r2SCAN + SOC gives electrons in InTe2Se (P21/m) (remark: The undoped crystal's own electrons and holes change the coefficient by 10 μV/K or more up to 10²¹ per cm³ at 300 K, up to 10²¹ at 600 K and up to 10²¹ at 900 K, and the second set's often at heavier doping and lower temperature too. Those values, of which some even have their sign reversed, hang on the overlap, and on giving electrons and holes the same relaxation time. r2SCAN can close a real gap) a Seebeck coefficient at 300 K (doping 1e+18 per cm³) of 0 μV/K, a Seebeck coefficient at 300 K (doping 1e+19 per cm³) of 0 μV/K and a Seebeck coefficient at 300 K (doping 1e+20 per cm³) of 0 μV/K.
HSE06 + SOC predicts that p-type carriers in Pd₂As (Cmc2₁) has a Seebeck coefficient at 300 K (doping 1e+18 per cm³) of -6 μV/K, a Seebeck coefficient at 300 K (doping 1e+19 per cm³) of -6 μV/K, a Seebeck coefficient at 300 K (doping 1e+20 per cm³) of -6 μV/K and a Seebeck coefficient at 300 K (doping 1e+21 per cm³) of -4 μV/K.
HSE06 + SOC gives electrons as charge carriers in ZnGaON (Pca2₁) a Seebeck coefficient at 300 K (doping 1e+18 per cm³) of -301 μV/K, a Seebeck coefficient at 300 K (doping 1e+19 per cm³) of -126 μV/K and a Seebeck coefficient at 300 K (doping 1e+20 per cm³) of -33 μV/K.
HSE06 + SOC gives p-type carriers in C₂H₁₀Li₂N₂O₈S₂ (C2/c) (remark: The holes are so heavy that they may hop rather than move in bands, which the calculation assumes) a Seebeck coefficient at 300 K (doping 1e+18 per cm³) of 820 μV/K, a Seebeck coefficient at 300 K (doping 1e+19 per cm³) of 622 μV/K, a Seebeck coefficient at 300 K (doping 1e+20 per cm³) of 424 μV/K and a Seebeck coefficient at 300 K (doping 1e+21 per cm³) of 230 μV/K.
r2SCAN + SOC gives electrons as charge carriers in α-TaO(PO₄) a Seebeck coefficient at 300 K (doping 1e+18 per cm³) of -650 μV/K, a Seebeck coefficient at 300 K (doping 1e+19 per cm³) of -452 μV/K, a Seebeck coefficient at 300 K (doping 1e+20 per cm³) of -265 μV/K and a Seebeck coefficient at 300 K (doping 1e+21 per cm³) of -126 μV/K.
r2SCAN + SOC predicts that holes in C10H18CaO5 (P-1) (remark: The holes are so heavy that they may hop rather than move in bands, which the calculation assumes) has a Seebeck coefficient at 300 K (doping 1e+18 per cm³) of 834 μV/K, a Seebeck coefficient at 300 K (doping 1e+19 per cm³) of 636 μV/K, a Seebeck coefficient at 300 K (doping 1e+20 per cm³) of 438 μV/K and a Seebeck coefficient at 300 K (doping 1e+21 per cm³) of 243 μV/K.
r2SCAN + SOC predicts that p-type carriers in Sb₂S₃ (C2/m) (remark: The undoped crystal's own electrons and holes change the coefficient by 10 μV/K or more up to 10¹⁸ per cm³ at 900 K, and the second set's often at heavier doping and lower temperature too. Those values hang on the gap, and on giving electrons and holes the same relaxation time. r2SCAN usually makes a gap too narrow. HSE06 gives these bands a gap of 1.55 eV) has a Seebeck coefficient at 300 K (doping 1e+18 per cm³) of 540 μV/K, a Seebeck coefficient at 300 K (doping 1e+19 per cm³) of 343 μV/K and a Seebeck coefficient at 300 K (doping 1e+21 per cm³) of 57 μV/K.
HSE06 + SOC predicts that p-type carriers in InGa₇N₈ (Cm) has a Seebeck coefficient at 300 K (doping 1e+18 per cm³) of 611 μV/K, a Seebeck coefficient at 300 K (doping 1e+19 per cm³) of 414 μV/K, a Seebeck coefficient at 300 K (doping 1e+20 per cm³) of 225 μV/K and a Seebeck coefficient at 300 K (doping 1e+21 per cm³) of 83 μV/K.
HSE06 + SOC gives electrons in Cd2UO5 (C2/c) (remark: The electrons are so heavy that they may hop rather than move in bands, which the calculation assumes) a Seebeck coefficient at 300 K (doping 1e+18 per cm³) of -792 μV/K, a Seebeck coefficient at 300 K (doping 1e+19 per cm³) of -594 μV/K, a Seebeck coefficient at 300 K (doping 1e+20 per cm³) of -395 μV/K and a Seebeck coefficient at 300 K (doping 1e+21 per cm³) of -191 μV/K.
HSE06 + SOC gives p-type carriers in calcite-type ZnCO₃ a Seebeck coefficient at 300 K (doping 1e+18 per cm³) of 724 μV/K, a Seebeck coefficient at 300 K (doping 1e+19 per cm³) of 526 μV/K, a Seebeck coefficient at 300 K (doping 1e+20 per cm³) of 330 μV/K and a Seebeck coefficient at 300 K (doping 1e+21 per cm³) of 152 μV/K.
r2SCAN + SOC predicts that electrons as charge carriers in BaP₃ (C2/m) (remark: The undoped crystal's own electrons and holes change the coefficient by 10 μV/K or more up to 10¹⁹ per cm³ at 900 K, and the second set's often at heavier doping and lower temperature too. Those values hang on the gap, and on giving electrons and holes the same relaxation time. r2SCAN usually makes a gap too narrow. HSE06 gives these bands a gap of 1.16 eV) has a Seebeck coefficient at 300 K (doping 1e+18 per cm³) of -454 μV/K, a Seebeck coefficient at 300 K (doping 1e+19 per cm³) of -259 μV/K and a Seebeck coefficient at 300 K (doping 1e+20 per cm³) of -88 μV/K.
r2SCAN + SOC gives electrons as charge carriers in RhAsS₄ (C2/m) (remark: The undoped crystal's own electrons and holes change the coefficient by 10 μV/K or more up to 10¹⁹ per cm³ at 900 K, and the second set's often at heavier doping and lower temperature too. Those values hang on the gap, and on giving electrons and holes the same relaxation time. r2SCAN usually makes a gap too narrow. HSE06 gives these bands a gap of 1.41 eV) a Seebeck coefficient at 300 K (doping 1e+18 per cm³) of -454 μV/K, a Seebeck coefficient at 300 K (doping 1e+19 per cm³) of -260 μV/K, a Seebeck coefficient at 300 K (doping 1e+20 per cm³) of -104 μV/K and a Seebeck coefficient at 300 K (doping 1e+21 per cm³) of -86 μV/K.
r2SCAN + SOC gives electrons in Ga2Se5 (I4/m) a Seebeck coefficient at 300 K (doping 1e+18 per cm³) of -533 μV/K, a Seebeck coefficient at 300 K (doping 1e+19 per cm³) of -340 μV/K, a Seebeck coefficient at 300 K (doping 1e+20 per cm³) of -177 μV/K and a Seebeck coefficient at 300 K (doping 1e+21 per cm³) of -58 μV/K.
r2SCAN + SOC gives electrons in Ga2Se3 (I41md) a Seebeck coefficient at 300 K (doping 1e+18 per cm³) of -522 μV/K, a Seebeck coefficient at 300 K (doping 1e+19 per cm³) of -326 μV/K, a Seebeck coefficient at 300 K (doping 1e+20 per cm³) of -147 μV/K and a Seebeck coefficient at 300 K (doping 1e+21 per cm³) of -48 μV/K.
HSE06 + SOC gives holes in Ge3Si13 (P1) a Seebeck coefficient at 300 K (doping 1e+18 per cm³) of 480 μV/K, a Seebeck coefficient at 300 K (doping 1e+19 per cm³) of 288 μV/K, a Seebeck coefficient at 300 K (doping 1e+20 per cm³) of 121 μV/K and a Seebeck coefficient at 300 K (doping 1e+21 per cm³) of 30 μV/K.
r2SCAN + SOC gives p-type carriers in Hg₂SnSe₄ (I-4) (remark: The undoped crystal's own electrons and holes change the coefficient by 10 μV/K or more up to 10¹⁸ per cm³ at 600 K and up to 10¹⁹ at 900 K, and the second set's often at heavier doping and lower temperature too. Those values, of which some even have their sign reversed, hang on the gap, and on giving electrons and holes the same relaxation time. r2SCAN usually makes a gap too narrow. HSE06 gives these bands a gap of 0.91 eV) a Seebeck coefficient at 300 K (doping 1e+18 per cm³) of 435 μV/K, a Seebeck coefficient at 300 K (doping 1e+19 per cm³) of 260 μV/K, a Seebeck coefficient at 300 K (doping 1e+20 per cm³) of 135 μV/K and a Seebeck coefficient at 300 K (doping 1e+21 per cm³) of 55 μV/K.
HSE06 + SOC gives p-type carriers in MgZn₃S₄ (P-43m) a Seebeck coefficient at 300 K (doping 1e+18 per cm³) of 593 μV/K, a Seebeck coefficient at 300 K (doping 1e+19 per cm³) of 397 μV/K, a Seebeck coefficient at 300 K (doping 1e+20 per cm³) of 214 μV/K and a Seebeck coefficient at 300 K (doping 1e+21 per cm³) of 77 μV/K.
r2SCAN + SOC gives holes in HgIn2Se4 (I-4) (remark: The undoped crystal's own electrons and holes change the coefficient by 10 μV/K or more up to 10¹⁸ per cm³ at 900 K, and the second set's often at heavier doping and lower temperature too. Those values hang on the gap, and on giving electrons and holes the same relaxation time. r2SCAN usually makes a gap too narrow. HSE06 gives these bands a gap of 1.33 eV) a Seebeck coefficient at 300 K (doping 1e+18 per cm³) of 441 μV/K, a Seebeck coefficient at 300 K (doping 1e+19 per cm³) of 264 μV/K, a Seebeck coefficient at 300 K (doping 1e+20 per cm³) of 142 μV/K and a Seebeck coefficient at 300 K (doping 1e+21 per cm³) of 56 μV/K.
r2SCAN + SOC predicts that electrons in Mg3Ga2Se6 (R3) has a Seebeck coefficient at 300 K (doping 1e+18 per cm³) of -323 μV/K, a Seebeck coefficient at 300 K (doping 1e+19 per cm³) of -144 μV/K and a Seebeck coefficient at 300 K (doping 1e+20 per cm³) of -41 μV/K.
HSE06 + SOC predicts that electrons as charge carriers in PdAl (P2₁3) has a Seebeck coefficient at 300 K (doping 1e+18 per cm³) of 13 μV/K, a Seebeck coefficient at 300 K (doping 1e+19 per cm³) of 13 μV/K, a Seebeck coefficient at 300 K (doping 1e+20 per cm³) of 13 μV/K and a Seebeck coefficient at 300 K (doping 1e+21 per cm³) of 12 μV/K.
r2SCAN + SOC gives electrons as charge carriers in PtOF₂ (Pca2₁) (remark: The undoped crystal's own electrons and holes change the coefficient by 10 μV/K or more up to 10¹⁸ per cm³ at 600 K and up to 10¹⁹ at 900 K, and the second set's often at heavier doping and lower temperature too. Those values hang on the gap, and on giving electrons and holes the same relaxation time. r2SCAN usually makes a gap too narrow. HSE06 gives these bands a gap of 2.24 eV) a Seebeck coefficient at 300 K (doping 1e+18 per cm³) of -591 μV/K, a Seebeck coefficient at 300 K (doping 1e+19 per cm³) of -393 μV/K, a Seebeck coefficient at 300 K (doping 1e+20 per cm³) of -204 μV/K and a Seebeck coefficient at 300 K (doping 1e+21 per cm³) of -63 μV/K.
r2SCAN + SOC gives electrons as charge carriers in Be₂TeSe (I-42d) a Seebeck coefficient at 300 K (doping 1e+18 per cm³) of -477 μV/K, a Seebeck coefficient at 300 K (doping 1e+19 per cm³) of -282 μV/K, a Seebeck coefficient at 300 K (doping 1e+20 per cm³) of -111 μV/K and a Seebeck coefficient at 300 K (doping 1e+21 per cm³) of -28 μV/K.
HSE06 + SOC gives p-type carriers in ZrOSe (P2₁3) a Seebeck coefficient at 300 K (doping 1e+18 per cm³) of 516 μV/K, a Seebeck coefficient at 300 K (doping 1e+19 per cm³) of 319 μV/K, a Seebeck coefficient at 300 K (doping 1e+20 per cm³) of 141 μV/K and a Seebeck coefficient at 300 K (doping 1e+21 per cm³) of 40 μV/K.
HSE06 + SOC predicts that holes in Ba2TiOF6 (Cc) has a Seebeck coefficient at 300 K (doping 1e+18 per cm³) of 696 μV/K, a Seebeck coefficient at 300 K (doping 1e+19 per cm³) of 497 μV/K, a Seebeck coefficient at 300 K (doping 1e+20 per cm³) of 298 μV/K and a Seebeck coefficient at 300 K (doping 1e+21 per cm³) of 94 μV/K.
HSE06 + SOC predicts that electrons in Te2Se (P63mc) has a Seebeck coefficient at 300 K (doping 1e+18 per cm³) of -285 μV/K, a Seebeck coefficient at 300 K (doping 1e+19 per cm³) of -117 μV/K and a Seebeck coefficient at 300 K (doping 1e+20 per cm³) of -73 μV/K.
r2SCAN + SOC predicts that electrons as charge carriers in Ba₂Sr(PO₄)₂ (R-3m) has a Seebeck coefficient at 300 K (doping 1e+18 per cm³) of -624 μV/K, a Seebeck coefficient at 300 K (doping 1e+19 per cm³) of -426 μV/K, a Seebeck coefficient at 300 K (doping 1e+20 per cm³) of -230 μV/K and a Seebeck coefficient at 300 K (doping 1e+21 per cm³) of -69 μV/K.
r2SCAN + SOC gives electrons as charge carriers in Sr₂PdZrO₆ (P2₁/c) a Seebeck coefficient at 300 K (doping 1e+18 per cm³) of -631 μV/K, a Seebeck coefficient at 300 K (doping 1e+19 per cm³) of -432 μV/K, a Seebeck coefficient at 300 K (doping 1e+20 per cm³) of -237 μV/K and a Seebeck coefficient at 300 K (doping 1e+21 per cm³) of -61 μV/K.
r2SCAN + SOC predicts that electrons as charge carriers in ZrBr (R-3m) (remark: The undoped crystal's own electrons and holes change the coefficient by 10 μV/K or more up to 10²¹ per cm³ at 300 K, up to 10²¹ at 600 K and up to 10²¹ at 900 K, and the second set's often at heavier doping and lower temperature too. Those values, of which some even have their sign reversed, hang on the gap, and on giving electrons and holes the same relaxation time. r2SCAN usually makes a gap too narrow. HSE06 gives these bands a gap of 0.13 eV) has a Seebeck coefficient at 300 K (doping 1e+20 per cm³) of -63 μV/K and a Seebeck coefficient at 300 K (doping 1e+21 per cm³) of -148 μV/K.
HSE06 + SOC predicts that holes in SrHfV2O8 (C2/m) has a Seebeck coefficient at 300 K (doping 1e+18 per cm³) of 629 μV/K, a Seebeck coefficient at 300 K (doping 1e+19 per cm³) of 432 μV/K, a Seebeck coefficient at 300 K (doping 1e+20 per cm³) of 239 μV/K and a Seebeck coefficient at 300 K (doping 1e+21 per cm³) of 92 μV/K.
HSE06 + SOC predicts that electrons as charge carriers in Sc₂(CO₃)₃ (I2₁3) (remark: The electrons are so heavy that they may hop rather than move in bands, which the calculation assumes) has a Seebeck coefficient at 300 K (doping 1e+18 per cm³) of -785 μV/K, a Seebeck coefficient at 300 K (doping 1e+19 per cm³) of -587 μV/K, a Seebeck coefficient at 300 K (doping 1e+20 per cm³) of -389 μV/K and a Seebeck coefficient at 300 K (doping 1e+21 per cm³) of -192 μV/K.
r2SCAN + SOC predicts that holes in InSiP3 (Pnma) (remark: The undoped crystal's own electrons and holes change the coefficient by 10 μV/K or more up to 10¹⁸ per cm³ at 300 K, up to 10¹⁹ at 600 K and up to 10²⁰ at 900 K, and the second set's often at heavier doping and lower temperature too. Those values, of which some even have their sign reversed, hang on the gap, and on giving electrons and holes the same relaxation time. r2SCAN usually makes a gap too narrow. HSE06 gives these bands a gap of 0.50 eV) has a Seebeck coefficient at 300 K (doping 1e+18 per cm³) of 205 μV/K, a Seebeck coefficient at 300 K (doping 1e+19 per cm³) of 262 μV/K and a Seebeck coefficient at 300 K (doping 1e+20 per cm³) of 96 μV/K.
HSE06 + SOC gives holes in Sr3YRhO6 (R-3c) (remark: The holes are so heavy that they may hop rather than move in bands, which the calculation assumes) a Seebeck coefficient at 300 K (doping 1e+18 per cm³) of 740 μV/K, a Seebeck coefficient at 300 K (doping 1e+19 per cm³) of 542 μV/K, a Seebeck coefficient at 300 K (doping 1e+20 per cm³) of 345 μV/K and a Seebeck coefficient at 300 K (doping 1e+21 per cm³) of 155 μV/K.